optB86b-vdW gives SrCuP [P-6m2] a density of states within about 0.4 eV of the Fermi energy of 0.244 states/eV per atom. r²SCAN gives La4Se3S [Pm-3m] a density of states within about 0.4 eV of the Fermi energy of 0.540 states/eV per atom, a highest Gamma-point phonon wavenumber of the calculated cell of 209.9 cm⁻¹ and an excess enthalpy over a mechanical mixture of Fm-3m LaS and Fm-3m LaSe of 14.05 meV atom⁻¹. vdW-DF3-opt1 gives a Ba$_{La}$ center in Al4 La1 Sc5 [P4/mmm] (1 in 4) a density of states within about 0.4 eV of the Fermi energy of 0.724 states/eV per atom. HSEsol predicts that a Li$_{Pd}$ center (site 2 of 3) in Cu1 Ga3 Pd4 Y2 [C222] (1 in 12) has a density of states within about 0.4 eV of the Fermi energy of 0.414 states/eV per atom. HISS predicts that a Sb$_{Zr}$ center (6-fold site) in hexagonal zirconium monoxide (16.7% Sb) has a density of states within about 0.4 eV of the Fermi energy of 0.201 states/eV per atom. HSE gives In3 Sc12 Ti1 [P4/mmm] a density of states within about 0.4 eV of the Fermi energy of 1.056 states/eV per atom. rVV10 gives cadmium oxide (CdO) [Fm-3m] a density of states within about 0.4 eV of the Fermi energy of 0.323 states/eV per atom and a highest Gamma-point phonon wavenumber of the calculated cell of 393.8 cm⁻¹. PBEsol+SOC gives Co2 Ir3 Ru1 [P-1] (remark: not the ground state) a density of states within about 0.4 eV of the Fermi energy of 1.252 states/eV per atom, a largest atomic spin magnetic moment of 1.062 μ_B and a maximum on-site orbital magnetic moment (absolute value) of 0.045 μ_B.